First-principles data

| Crystal | Symmetry | Theory | Remark | Result |
|---|---|---|---|---|
| Rb2ReF6 | P-3m1 | SevenNet-0+D3(BJ) (machine-learned potential) | - | unit cell volume 152.3 Å³; number of atoms in the cell 9; volume per atom 16.92 Å³ |
| Zn4S3Se | P3m1, #156 | Stillinger-Weber (force field) | - | unit cell volume 329.6 Å³; number of formula units Z 2; volume per atom 20.60 Å³ |
| xenotime-type scandium phosphate | - | DFT (LDA) | - | volume of the unit cell 241.9 Å³; number of atoms in the cell 24; volume per atom 10.08 Å³ |
| ordered Hf0.5Ti0.5Si | P21/m, #11 | DFT-PBEsol | - | unit cell volume (8 atoms) 125.9 Å³ |
| NbCo3Al2 | P4/mmm, #123 | DFT-PBEsol | - | cell volume V 72.19 Å³; number of formula units Z 1; volume per atom 12.03 Å³ |
| KNa3WO5 | C2/m, #12 | r2SCAN+rVV10 | - | volume of the unit cell (Z = 4) 575.6 Å³ |
| Ca3EuCl4F4 | P4mm, #99 | DFT (r2SCAN) | - | volume of the unit cell 212.2 Å³; number of atoms in the cell 12 |
| MnP4O11 | P-1, #2 | r2SCAN+U | - | unit cell volume 835.8 Å³; number of atoms in the cell 64; volume per atom 13.06 Å³ |
| InAl6Sb5As2 | Imm2, #44 | DFT-PBEsol | - | volume of the conventional unit cell 787.6 Å³; number of atoms in the cell 28 |
| NbMo2Se4Te2 | P3m1, #156 | r2SCAN+rVV10 | - | cell volume V 211.3 Å³; number of formula units Z 1 |
| tantalum digermanide | Pnma, #62 | DFT (r2SCAN) | - | unit-cell volume (Z = 4) 202.0 Å³ |
| Cu3Ni3Sb2 | Fmmm, #69 | DFT (r2SCAN) | - | unit cell volume (32 atoms) 428.1 Å³ |
| Ba2Si(BF4)2F6 | P1, #1 | DFT (r2SCAN) | - | volume of the conventional unit cell 242.2 Å³; number of atoms in the cell 19 |
| IrAl | P3m1, #156 | OFR2 | - | unit cell volume 85.49 Å³; number of formula units Z 3 |
| carbon dioxide | C2/c, #15 | r2SCAN+D3(BJ) | doubtful | unit cell volume (Z = 4) 182.8 Å³ |
| IrZnIn4 | I4/mcm, #140 | DFT (r2SCAN) | - | unit cell volume 499.2 Å³; number of atoms in the cell 24 |
| Ca2AsI | R-3m, #166 | r2SCAN+rVV10 | - | unit cell volume (hexagonal axes) 365.2 Å³; number of formula units Z 3 |
| M'-yttrium tantalate | - | r2SCAN+SOC | - | unit cell volume 147.1 Å³; number of formula units Z 2 |
| Cs3SrTlPb3 | P21/m, #11 | DFT (r2SCAN) | - | unit-cell volume (Z = 2) 766.9 Å³ |
| La4Ir3Zn | Pmm2, #25 | DFT (r2SCAN) | - | conventional cell volume 197.9 Å³; number of formula units Z 1 |
| C6H12Cl2HgN4O3 | P-1 | r2SCAN+rVV10 | - | cell volume V (Z = 2) 575.7 Å³; volume per atom 10.28 Å³ |
| lead(II) bromide | Fm-3m, #225 | hybrid DFT (HSE06) | - | conventional cell volume (Z = 4) 400.6 Å³ |
| Ba2ScBiO6 | R-3, #148 | MACE-MPA-0+D3(BJ) (machine-learned potential) | - | unit cell volume (hexagonal axes) 449.1 Å³; number of atoms in the cell 30 |
| NaCuTe2 | P21/c, #14 | DFT (r2SCAN) | - | conventional cell volume 477.1 Å³; number of atoms in the cell 16; volume per atom 29.82 Å³ |
| Sr6SnPbO2 | Fm-3m, #225 | SevenNet-0 (machine-learned potential) | - | unit-cell volume (40 atoms) 1126 Å³; volume per atom 28.15 Å³ |
| InMgSb | R3m, #160 | SOGGA | - | unit cell volume (hexagonal axes, 18 atoms) 476.7 Å³; volume per atom 26.48 Å³ |
| beta-gallium selenide | - | r2SCAN+D3(BJ)-ATM | - | unit cell volume 197.8 Å³; number of formula units Z 4 |
| Ta2Te2O11 | Imm2, #44 | DFT (r2SCAN) | - | cell volume (30 atoms) 555.6 Å³; volume per atom 18.52 Å³ |
| AuGaS2 | I-42d | vdW-DF3-opt2 | - | volume of the unit cell 341.3 Å³; number of atoms in the cell 16; volume per atom 21.33 Å³ |
| ZnBi2SnO6 | R3, #146 | LDA+U | - | volume of the unit cell (hexagonal axes, Z = 3) 382.1 Å³ |
| Ti3IrRh2 | P4/mmm, #123 | DFT-PBEsol | - | unit cell volume (6 atoms) 86.88 Å³; volume per atom 14.48 Å³ |
| Mg2CuAlS4 | I-42m, #121 | hybrid DFT (HSE06) | - | unit cell volume 329.4 Å³; number of formula units Z 2 |